DFT (PBEsol) gives Ti3GeO (space group Cmcm) a minimum eigenvalue of the electron-phonon resistivity tensor ρe-ph at room temperature of 42.10 μΩ cm, a ratio of the largest to the smallest principal resistivity of 2.19, a Ziman resistivity ρe-ph at T = 77 K of 4.88 μΩ cm, a temperature coefficient of resistivity (TCR) due to electron-phonon scattering at room temperature of 0.409 % per K, a τ_Drude(300 K) of 11.3 fs and a ħω_p (PBEsol) of 2.88 eV.
DFT (PBEsol) predicts that tetragonal RbLa₂Mn₂O₇ (space group I4/mmm) has a minimum eigenvalue of the electron-phonon resistivity tensor ρe-ph at room temperature of 150.33 μΩ cm, an average phonon-limited current spin polarization of 100 %, a magnitude of the mean phonon-limited current spin polarization of 100 % and a largest phonon-limited transport spin polarisation along any direction of 100 %.